Simulation summary

Compound & Space group & Method & Remark & Ratio of maximum to minimum directional lattice thermal conductivity at room temperature from the Boltzmann transport equation with HSE06 & Smallest principal value of the HSE06 BTE lattice thermal conductivity tensor at room temperature [W/mK] & HSE06-BTE ⟨κ$_l$⟩ at room temperature [W/mK] & κ$_l$,avg (HSE06, T = 300 K, grain size 50 nm) [W/mK] \\
\hline
Sr$_4$MnTi$_3$O$_{12}$ & Im$\bar{3}$m & Boltzmann equation in the hybrid HSE06 & without scattering by spins & 1.00 & 6.39 & 6.39 & 5.6 \\